Computed values

At the r2SCAN meta-GGA level, IrBa3TlO6 (space group R-3c, #167) shows a mean electron effective mass of 0.87 m_e.

According to r²SCAN+rVV10, PbCs6S4 (space group P6_3mc, #186) has a mean electron effective mass of 2.90 m_e.

According to DFT-LDA, MgSn2Br6 (space group C2/m) has a mean electron effective mass of 0.48 m_e.

At the r²SCAN+rVV10 level, PdHgFr2Cl6 (space group I4/mmm, #139) shows a mean electron effective mass of 0.94 m_e.

At the DFT-LDA level, Ca4Mg2As2BiSb (space group Cm, #8) (+0.5% uniaxial strain along [001]) (remark: doubtful) shows a mean electron effective mass of 0.30 m_e.

According to r²SCAN+U, SrMgMn(PO4)2 (space group P-1) has a mean electron effective mass of 0.50 m_e.

According to r²SCAN+rVV10, K2TeI4Cl2 (space group C2/m, #12) has a mean electron effective mass of 0.41 m_e.

At the r²SCAN+rVV10 level, PbAs2Se4 (space group R-3m, #166) shows a mean electron effective mass of 0.17 m_e.